DFT results

[r²SCAN+rVV10] C11H11N5O7 (Cc): mean Bader basin volume (C) = 9.1 Å³, mean Bader basin volume (H) = 5.4 Å³, mean Bader basin volume (O) = 15.7 Å³, mean Bader basin volume (N) = 9.0 Å³
[r²SCAN] Hf2MoFe5B2 (P4/mbm): states at the Fermi level per eV per atom of its element (Hf 5d) = 0.13, states at the Fermi level per eV per atom of its element (Mo 4d) = 0.12, states at the Fermi level per eV per atom of its element (Fe 3d) = 0.41, states at the Fermi level per eV per atom of its element (B 2p) = 0.080
[r²SCAN] Hf6VRh5 (Pmmn): electrons per atom (filled shells, Hf 5d) = 2.9, band centre from the Fermi level (filled shells, Hf 5d) = -2.89 eV, electrons per atom (filled shells, V 3d) = 3.9, band centre from the Fermi level (filled shells, V 3d) = -1.83 eV, electrons per atom (filled shells, Rh 4d) = 8.3, band centre from the Fermi level (filled shells, Rh 4d) = -3.31 eV
[r²SCAN+U] Zn3Mn5O8 (Pmc21): formation energy = -1.86 eV/atom
[HSE] ceria (CeO2) (Fm-3m), O vacancy neighboring a Sc-for-Ce substitution: binding energy (positive if they attract) (Fermi level at mid-gap) = 0.77 eV
[r²SCAN+rVV10] AgIn5Te4Se4 (P-42m): gap slope with pressure = 27.3 meV/GPa, calculated gap slope with log volume = -0.84 eV, calculated least direct gap slope with log volume = -0.26 eV, hydrostatic bulk modulus = 30.6 GPa
[r²SCAN] BaPd8P4 (I4/m): plasma frequency = 3.27 eV, rms Fermi velocity = 4.15 ×10⁵ m/s, resistivity times mean free path = 20.9 ×10⁻¹⁶ Ω m², lowest plasma frequency = 3.19 eV, highest plasma frequency = 3.42 eV, resistivity times mean free path along best axis = 19.2 ×10⁻¹⁶ Ω m²
[r²SCAN] Ca2MnGaO5 (Pnma) (remark: the magnetic order is undecided): largest atomic moment = 3.29 μB, magnetisation = 0.42 T, size of the spin polarisation at Fermi level = 100 %, lead of parallel spins over the best other order = 4 meV per magnetic atom
[r²SCAN+rVV10] CaHfSb (P4/nmm) (remark: metallic, and in good metals electrons carry most of the heat): electronic thermal conductivity by Wiedemann Franz at 300 K (r2SCAN) = 29 W/(m K), bulk over shear modulus = 1.67, longitudinal sound speed = 4.13 km/s, transverse sound speed = 2.39 km/s, mean sound speed = 2.65 km/s, Debye temperature = 267 K, minimum lattice thermal conductivity = 0.57 W/(m K)
[r²SCAN+rVV10 with HSE06 band edges] film of Pb(110) on SrTa4O11(10-12) (remark: this method failed a lab check: a barrier's change between two metals on one substrate): electron barrier = 1.20 eV, hole barrier = 3.72 eV
[r²SCAN+SOC] AgInSnS4 (Imma) (remark: The undoped crystal's own electrons and holes change the coefficient by 10 μV/K or more up to 10¹⁹ per cm³ at 900 K, and the second set's often at heavier doping and lower temperature too. Those values hang on the gap, and on giving electrons and holes the same relaxation time. r2SCAN usually makes a gap too narrow. HSE06 gives these bands a gap of 1.45 eV): undoped Seebeck coefficient with scattering by density of states (600 K) = -704 μV/K, undoped Seebeck coefficient with scattering by density of states (900 K) = -440 μV/K
[r²SCAN] manganese borohydride (Mn(BH4)2) (I41/acd): bulk modulus = 30 GPa
[r²SCAN+SOC] silver chromium diselenide (AgCrSe2) (P63/mmc): magnetic anisotropy constant = -0.26 MJ/m³, magnetic anisotropy energy = -0.15 meV per magnetic atom
[r²SCAN+SOC] BaSrGaGeN (P21/m), mobile holes (h⁺) (remark: The undoped crystal's own electrons and holes change the coefficient by 10 μV/K or more up to 10¹⁹ per cm³ at 300 K, up to 10²⁰ at 600 K and up to 10²⁰ at 900 K, and the second set's often at heavier doping and lower temperature too. Those values hang on the gap, and on giving electrons and holes the same relaxation time. r2SCAN usually makes a gap too narrow. HSE06 gives these bands a gap of 0.37 eV): Seebeck coefficient at 900 K (doping 1e+18 per cm³) = 73 μV/K, Seebeck coefficient at 900 K (doping 1e+19 per cm³) = 86 μV/K, Seebeck coefficient at 900 K (doping 1e+20 per cm³) = 143 μV/K, Seebeck coefficient at 900 K (doping 1e+21 per cm³) = 53 μV/K
[HSE] Na8GeO6 (P63cm): calculated least direct gap = 3.27 eV, calculated band gap with spin-orbit coupling = 3.14 eV
[HSE06+SOC] YNbPd2Sn2 (Pmn21): undoped carriers of each sign (300 K) = 6.7e+14 per cm³, undoped carriers of each sign (600 K) = 5.3e+17 per cm³, undoped carriers of each sign (900 K) = 7.1e+18 per cm³
[r²SCAN] Ca2RuPtN (P4/mmm): permittivity at 633 nm (ε1) = -11, permittivity at 633 nm (ε2) = 8.0
[r²SCAN+U] NaPuGe2Br8 (P-1): nearest neighbours (Ge–Br) = 2.47 Å, nearest neighbours (Pu–Br) = 2.86 Å, nearest neighbours (Na–Br) = 2.90 Å
[r²SCAN+D3(BJ)] BaCaSn2O6 (Imm2): lowest optical phonon at the zone centre (negative if imaginary) = -84.87 cm⁻¹, mean electronic relative permittivity = 4.141, long-wavelength refractive index (mean over directions) = 2.035
[r²SCAN] Hf2Pt3Pd (P4mm): calculated band gap = 0.00 eV
[r²SCAN+rVV10 with HSE06 band edges] CaYCuTeSe2 (Cmcm), Cr-for-Cu substitution (remark: further charges may be stable): emission width at 300 K (electron capture at charge +1) = 0.28 eV
[r²SCAN] LuNb3O6 (P6322): electronic permittivity by r2SCAN = 8.44
[PBEsol+DMFT] Ni3Cu2Ga (P-3m1): largest lasting moment of a d shell in the paramagnet = 0.078 μB, largest instantaneous moment of a d shell = 0.976 μB
[r²SCAN] La3Ni4Ga4 (I-43m): unscreened plasma energy of free electrons = 2.43 eV, lowest plasmon = 13.27 eV, plasmonic quality −ε1/ε2 at 633 nm = 0.01, sunlight absorbed by an opaque piece = 44 %, daylight through a 10 nm film = 22 %, mean interband ε2 from 800 to 2500 nm = 34
[r²SCAN] ScMgSn3 (Pbcm): formation energy = -0.29 eV/atom
[HSE] Sr2LaSbO6 (P21/c): electronic permittivity = 3.62, refractive index = 1.90, birefringence = 0.014, reflectance below the gap = 0.097, electronic polarisability = 16.8 Å³ per formula unit
[r²SCAN] NiMn2Te4 (C2/m): magnetisation = 0.44 T, spin polarisation at Fermi level = 59 %
[r²SCAN] amorphous La20Al20O60, Al-on-La antisite defect, average over sites (remark: the same calculation in HSE06 failed its lab check; a learned potential made the glass): transition level above valence band (+1/0) = 0.22 eV, transition level above valence band (0/-1) = 4.07 eV
[r²SCAN] ScZr2Al2 (P4/mbm): permittivity at 633 nm (ε1) = 0.72, permittivity at 633 nm (ε2) = 12
[r²SCAN+SOC] niobium arsenide (NbAs) (I41md), electron transport (remark: The undoped crystal's own electrons and holes change the coefficient by 10 μV/K or more up to 10²⁰ per cm³ at 300 K, up to 10²¹ at 600 K and up to 10²¹ at 900 K, and the second set's often at heavier doping and lower temperature too. Those values hang on the overlap, and on giving electrons and holes the same relaxation time. r2SCAN can close a real gap. HSE06 gives these bands no gap): highest power factor over relaxation time (300 K) = 33 ×10¹⁰ W/(m K² s), highest power factor over relaxation time (600 K) = 66 ×10¹⁰ W/(m K² s), highest power factor over relaxation time (900 K) = 67 ×10¹⁰ W/(m K² s)
[r²SCAN+rVV10 with HSE06 band edges] MgCd2Te3 (Cc), Mg vacancy (remark: further charges may be stable): zero phonon line (electron capture at charge -1) = 1.15 eV, relaxation energy (electron capture at charge -1) = 0.29 eV, mean phonon energy (electron capture at charge -1) = 16 meV, lower bound on the Huang Rhys factor (electron capture at charge -1) = 18.6, classical barrier to nonradiative capture (electron capture at charge -1) = 0.63 eV, emission peak if radiative (electron capture at charge -1) = 0.86 eV
[r²SCAN+U] double perovskite Ba2MnMoO6 (Fm-3m): highest NQR line (O) = 0.363 MHz